Simulation summary

compound & space group & case & method & remark & result \\
\hline
Ac3Si2S8I & #15 & V_Ac, 8f site at (0.2, 0.38, 0.68) & r2SCAN+rVV10 with HSE06 band edges & further charges may be stable & unpaired electrons (charge +1) 0.00; unpaired electrons (charge -1) 0.00; unpaired electrons (charge -2) 1; unpaired electrons (charge -3) 0.00 \\
AgZn2AlSe4 & #121 & Li_Zn & r2SCAN with HSE06 band edges & further charges may be stable & unpaired electrons (charge 0) 1; unpaired electrons (charge -1) 0.00 \\
RhGeTe3 & #148 & H_i & r2SCAN+rVV10 with HSE06 band edges & - & unpaired electrons (charge +1) 0.00; unpaired electrons (charge 0) 1; unpaired electrons (charge -1) 0.00 \\
P4ON6 & #58 & V_O & r2SCAN with HSE06 band edges & further charges may be stable & unpaired electrons (charge +2) 0.00; unpaired electrons (charge 0) 0.00; unpaired electrons (charge -1) 1; unpaired electrons (charge -2) 0.00 \\
Rb2Cd(SeO3)2 & #166 & N_O & r2SCAN with HSE06 band edges & - & unpaired electrons (charge +1) 0.00; unpaired electrons (charge 0) 1; unpaired electrons (charge -1) 0.00 \\
Ca2Ge7O16 & #117 & O_i & r2SCAN with HSE06 band edges & - & unpaired electrons (charge +2) 2; unpaired electrons (charge +1) 1; unpaired electrons (charge 0) 0.00; unpaired electrons (charge -2) 0.00 \\
In(SeO3)(OH) & #2 & H_i & r2SCAN with HSE06 band edges & - & unpaired electrons (charge +1) 0.00; unpaired electrons (charge 0) 1; unpaired electrons (charge -1) 0.00 \\
Cs5BiMo4O16 & #15 & V_Bi & r2SCAN with HSE06 band edges & further charges may be stable & unpaired electrons (charge +1) 2; unpaired electrons (charge 0) 1; unpaired electrons (charge -1) 0.00; unpaired electrons (charge -2) 1; unpaired electrons (charge -3) 0.00 \\
MgSnAsP & #24 & O_P & r2SCAN+rVV10 with HSE06 band edges & - & unpaired electrons (charge +1) 0.00; unpaired electrons (charge 0) 1; unpaired electrons (charge -1) 0.00 \\
BaAl4O7 & #31 & F_O, 4b (0.13, 0.73, 0.83) & r2SCAN with HSE06 band edges & - & unpaired electrons (charge +1) 0.00; unpaired electrons (charge 0) 1; unpaired electrons (charge -1) 0.00 \\
KLaS2 & R-3m & N on S's site & r2SCAN+rVV10 with HSE06 band edges & - & unpaired electrons (charge +2) 1; unpaired electrons (charge +1) 0.00; unpaired electrons (charge 0) 1; unpaired electrons (charge -1) 0.00 \\
tetragonal arsenic pentoxide & - & Mo_As, Wyckoff position 4a (0.1, 0.1, 0) & r2SCAN with HSE06 band edges & - & unpaired electrons (charge +1) 0.00; unpaired electrons (charge 0) 1 \\
Mg2NbN3 & #15 & Mg_Nb & r2SCAN with HSE06 band edges & - & unpaired electrons (charge -2) 1; unpaired electrons (charge -3) 0.00 \\
Y2O2(O2) & #12 & N_O, 4i Wyckoff site with reduced coordinates (0.41, 0, 0.56) & r2SCAN with HSE06 band edges & - & unpaired electrons (charge +1) 2; unpaired electrons (charge 0) 1; unpaired electrons (charge -1) 0.00 \\
KHfS2F & #11 & N_S, at (0.68, 0.25, 0.97) on a 2e lattice site & r2SCAN with HSE06 band edges & further charges may be stable & unpaired electrons (charge +3) 0.00; unpaired electrons (charge +1) 0.00; unpaired electrons (charge 0) 1; unpaired electrons (charge -1) 0.00 \\
kesterite-type copper magnesium tin selenide & - & Cr_Sn & r2SCAN with HSE06 band edges & further charges may be stable & unpaired electrons (charge 0) 2; unpaired electrons (charge -1) 3 \\